Computed values

Ti2Pt2In (space group P42/mnm) / r²SCAN / formation energy: -0.87 eV per atom
Pb2Cs3F7 (space group Pc) / r²SCAN / formation energy: -2.73 eV per atom
AgMoO3 (space group Pm-3m) / GGA-PBEsol / formation energy: -1.37 eV per atom
LiN (space group Pmmm) / r²SCAN / formation energy: -0.22 eV per atom
Rh5Y (space group P6/mmm) / r²SCAN+rVV10 / formation energy: -0.30 eV per atom
W2VN3 (space group R32) / SevenNet-l3i5 (machine-learned potential) / formation energy: -0.48 eV per atom
TlBeF3 (space group Cm), no spin / r²SCAN+rVV10 / formation energy: -2.88 eV per atom
NbKS3 (space group Cmcm) / r²SCAN+rVV10 / formation energy: -1.26 eV per atom
PuCsCl6 (space group Pmmn) / r²SCAN / formation energy: -1.93 eV per atom
Mn4Cu3LuO12 (space group Im-3) / r²SCAN / formation energy: -1.90 eV per atom
La9Cs2S9 (space group I4/mmm) / r²SCAN / formation energy: -2.13 eV per atom
PbCdF6 (space group R-3) / r²SCAN+rVV10 / formation energy: -2.16 eV per atom
α-Zr2N2S / r²SCAN / formation energy: -1.97 eV per atom
NiPtGeSi (space group P2_1/m) / GGA-PBE (remark: doubtful: it includes the strain energy of another functional's geometry) / formation energy: -0.46 eV per atom
PtBiSe (space group P2_13) / r²SCAN+rVV10 / formation energy: -0.39 eV per atom
lithium iron nitride (space group I-42d) / r²SCAN+rVV10 / formation energy: -0.56 eV per atom